Calculated properties

compound	space group	system	method	lattice thermal conductivity along the c axis at room temperature (BTE, HSE06) [W/(m K)]
GeB₂O₅	C2	temperature: 300	HSE06 hybrid DFT	33.47
Sc₂TeSe₂	Immm	temperature: 300	HSE06 hybrid DFT	3.94